Crystal & Symmetry & Case & Theory & Remark & Result \\
\hline
W$_{2}$AgBaO$_{8}$ & P$\bar{1}$ & - & r²SCAN shifted to the HSE06 gap & - & refractive index at long wavelengths 2.35; electronic permittivity 5.50; birefringence at long wavelengths 0.837; birefringence at 589 nm 0.434; onset of direct absorption at 1 per μm 1.91 eV; calculated onset above band gap 0.27 eV \\
SnSc$_{2}$YB & P4/mmm & - & r²SCAN & - & field gradient Vzz (Sn) 6.18 ×10²¹ V/m²; field gradient's asymmetry (Sn) 0.00; field gradient Vzz (B) 0.17 ×10²¹ V/m²; field gradient's asymmetry (B) 0.00; quadrupole coupling size (B) 0.169 MHz; highest NQR line (B) 0.085 MHz \\
ZnMgBiO$_{4}$ & Imma & - & r²SCAN shifted to the HSE06 gap & - & calculated onset above band gap 0.33 eV; onset of direct absorption at 10 per μm 1.20 eV; direct absorption at 589 nm 1.7 per μm; efficiency of an ideal solar cell 0.5 μm thick by direct absorption 17.2 % \\
SrY(BO3)2 & R-3 & - & r²SCAN & - & nearest neighbours (B–O) 1.37 Å; nearest neighbours (Y–O) 2.26 Å; nearest neighbours (Sr–O) 2.54 Å \\
zinc blende CdS & F$\bar{4}$3m & temp. 300 K & r²SCAN & - & cubic forces at classical thermal displacements percent of harmonic 24; four phonon percent of heat carrying phonons scattering 33; tunnelling percent of conductivity 1 \\
Cu$_{2}$Pt$_{3}$Pd$_{3}$ & Pmmm & - & r²SCAN & - & absorption of a small sphere in water (400 to 700 nm) 14 μm²/μm³; absorption of a small sphere in water (700 to 1350 nm) 2.8 μm²/μm³ \\
Na3GaF6 & P21/c & electrons & r²SCAN + spin-orbit coupling & - & Seebeck coefficient at 600 K (doping 1e+18 per cm³) -511 μV/K; Seebeck coefficient at 600 K (doping 1e+19 per cm³) -315 μV/K; Seebeck coefficient at 600 K (doping 1e+20 per cm³) -137 μV/K \\
Pb2TiS4 & Pbam & - & r²SCAN+rVV10 & - & volume 23.8 Å³/atom \\
Bi$_{2}$Te$_{4}$O$_{11}$ & P2$_{1}$/c & O self-interstitial, at the chemical potential limit most favorable to the defect & r²SCAN with HSE06 band edges & further charges may be stable & formation energy with Fermi level at valence band top (charge 0) 1.60 eV; formation energy with Fermi level at valence band top (charge -1) 3.67 eV; formation energy with Fermi level at valence band top (charge -2) 5.03 eV \\
HfNb3O6 & R-3 & - & LDA & - & volume 13.6 Å³/atom \\
BiAgP$_{2}$S$_{6}$ & P$\bar{1}$ & - & r²SCAN+rVV10 & - & energy above hull 0.0 meV/atom; cohesive energy 3.48 eV/atom; density 4.33 g/cm³; formation energy with spin-orbit coupling -0.320 eV/atom \\
Ga$_{2}$Hg$_{2}$IBr & Pmc2$_{1}$ & - & r²SCAN+rVV10 & - & energy above hull 123 meV/atom; cohesive energy 1.96 eV/atom; density 6.84 g/cm³; formation energy with spin-orbit coupling -0.193 eV/atom \\